Computed values

| compound | symmetry | functional | remark | result |
|---|---|---|---|---|
| TlLa2CuO6 | P21/c | DFT-r2SCAN | - | cell volume (20 atoms) 269.2 Å³ |
| TaSb2 | C2/m | DFT-PBE | - | conventional cell volume 276.2 Å³; number of formula units Z 4 |
| Ce3Ta2N6 | I4/mmm | DFT-r2SCAN | - | cell volume 322.1 Å³; number of atoms in the cell 22 |
| Te2S3 | I4/mmm | r2SCAN+rVV10 | - | unit cell volume (Z = 2) 253.7 Å³ |
| RbScGaF7 | Imma | SevenNet-l3i5+D3(BJ) (machine-learned potential) | - | unit cell volume 548.5 Å³; number of formula units Z 4 |
| RuIr2Ga4 | I4/mmm | DFT-r2SCAN | - | unit cell volume (Z = 2) 211.4 Å³ |
| ScAu3 | P63/mmc | DFT-r2SCAN | - | conventional cell volume 145.1 Å³; number of atoms in the cell 8; volume per atom 18.14 Å³ |
| SrPtAl2 | P21/m | PET-OMat-S (machine-learned potential) | - | volume of the unit cell (Z = 2) 178.7 Å³ |
| Ti2F3I3 | Amm2 | rev-vdW-DF2 | - | conventional cell volume (Z = 2) 432.6 Å³ |
| K2NaAuF6 | Fm-3m | DFT-HSE06 | - | unit cell volume 647.7 Å³; number of formula units Z 4 |
| ordered Cs0.75K0.25Cl | Im-3m | DFT (LDA) | - | unit-cell volume 477.8 Å³; number of atoms in the cell 16; volume per atom 29.86 Å³ |
| LiHoO2 | P21/c | DFT-r2SCAN | - | unit cell volume (16 atoms) 203.2 Å³ |
| Y2NBi | P4/nmm | MACE-MPA-0 (machine-learned potential) | - | cell volume 186.4 Å³; number of atoms in the cell 8 |
| beta-CsPbBr3 | - | revTPSS | - | conventional cell volume (Z = 2) 410.6 Å³; volume per atom 41.06 Å³ |
| AuCoSe2 | P63/mmc | BLYP+U | - | unit-cell volume (8 atoms) 175.9 Å³ |
| Cd2ZnS3 | C2 | DFT (LDA) | - | unit-cell volume (24 atoms) 533.5 Å³; volume per atom 22.23 Å³ |
| Ba2LuPaO6 | Fm-3m | DFT-r2SCAN | - | unit cell volume 663.2 Å³; number of formula units Z 4 |
| CrMn2PO7 | Cm | PBE+U | - | volume of the conventional unit cell 263.6 Å³; number of atoms in the cell 22; volume per atom 11.98 Å³ |
| TiAgCu4 | F-43m | PET-MAD-S 1.6 (machine-learned potential) | - | volume of the conventional unit cell 314.1 Å³; number of formula units Z 4 |
| MnRh5Cu2 | I4/mmm | PET-OMat-S (machine-learned potential) | - | unit cell volume 213.8 Å³; number of atoms in the cell 16; volume per atom 13.36 Å³ |
| YbSi | Cmcm | DFT-PBEsol | - | unit cell volume (8 atoms) 178.6 Å³ |
| SnGe3Se3Te | Pm | DFT (LDA) | - | unit cell volume 191.4 Å³; number of atoms in the cell 8 |
| ScInCO | R-3m | SevenNet-0 (machine-learned potential) | - | cell volume V (hexagonal axes, Z = 6) 341.8 Å³ |
| Pt8SiGe3 | P-6m2 | SevenNet-l3i5 (machine-learned potential) | doubtful: it relaxed to a cell whose proportions differ from the given one's by over 8% | unit-cell volume 188.1 Å³; number of formula units Z 1 |
| NaSeO4 | P-1 | DFT-r2SCAN | - | unit cell volume (12 atoms) 168.8 Å³; volume per atom 14.07 Å³ |
| TiSnO4 | P63mc | MACE-MPA-0 (machine-learned potential) | - | conventional cell volume 329.0 Å³; number of formula units Z 2; volume per atom 27.42 Å³ |
| CsAgH2I4 | I422 | DFT (LDA) | - | cell volume V (16 atoms) 481.2 Å³ |
| Ti2MoB6 | R-3m | DFT-r2SCAN | - | unit-cell volume (hexagonal axes) 230.3 Å³; number of atoms in the cell 27 |
| ilmenite-type NaNbO3 | R-3 | PET-OMAD-S (machine-learned potential) | - | unit cell volume (hexagonal axes) 386.8 Å³; number of atoms in the cell 30 |
| C3H9Br2IS | C2/c | DFT-r2SCAN | - | unit-cell volume (Z = 8) 1978 Å³ |
| ordered AlSe0.5S0.5 | R3m | PBE+D3(BJ) | - | volume of the conventional unit cell (hexagonal axes, 24 atoms) 549.5 Å³ |
| FrFe2Cl7 | C2/m | r2SCAN+U | - | unit cell volume 1110 Å³; number of formula units Z 4; volume per atom 27.76 Å³ |